ZrPd₇ (space group Fm3̄m) by r2SCAN => energy above hull 56 meV/atom, cohesive energy 4.73 eV/atom, states at Fermi level 0.62 per eV per atom, unenhanced Sommerfeld coefficient 11.76 mJ/(mol K²), density 11.22 g/cm³
Zr₄PtAg (space group P4/mmm) by r2SCAN => energy above hull 28 meV/atom, cohesive energy 5.65 eV/atom, states at Fermi level 0.48 per eV per atom, unenhanced Sommerfeld coefficient 6.78 mJ/(mol K²), density 8.93 g/cm³, formation energy with spin-orbit coupling -0.427 eV/atom
Sc3Ni20P6 (space group Fm-3m) by r2SCAN => energy above hull 11 meV/atom, cohesive energy 4.94 eV/atom, states at Fermi level 0.41 per eV per atom, unenhanced Sommerfeld coefficient 27.8 mJ/(mol K²), density 7.36 g/cm³
Ta₃Nb₄W₂ (space group C2/m) by r2SCAN => energy above hull 22 meV/atom, cohesive energy 7.31 eV/atom, states at Fermi level 1.04 per eV per atom, unenhanced Sommerfeld coefficient 21.96 mJ/(mol K²), density 13.55 g/cm³, formation energy with spin-orbit coupling -0.026 eV/atom
Ru₅Rh₄ (space group I4/mmm) by r2SCAN => energy above hull 42 meV/atom, cohesive energy 5.88 eV/atom, states at Fermi level 0.87 per eV per atom, unenhanced Sommerfeld coefficient 18.45 mJ/(mol K²), density 12.43 g/cm³
Ti₄NbSiSb₂ (space group I4/mcm) by r2SCAN => energy above hull 24 meV/atom, cohesive energy 5.00 eV/atom, states at Fermi level 0.77 per eV per atom, unenhanced Sommerfeld coefficient 14.48 mJ/(mol K²), density 6.59 g/cm³, formation energy with spin-orbit coupling -0.637 eV/atom
Pd₅B (space group Cm) by r2SCAN => energy above hull 78 meV/atom, cohesive energy 4.60 eV/atom, states at Fermi level 0.56 per eV per atom, unenhanced Sommerfeld coefficient 7.92 mJ/(mol K²), density 10.97 g/cm³
Pd₆In₃Ga (space group P2₁/m) by r2SCAN => energy above hull 50 meV/atom, cohesive energy 4.02 eV/atom, states at Fermi level 0.36 per eV per atom, unenhanced Sommerfeld coefficient 8.5 mJ/(mol K²), density 10.69 g/cm³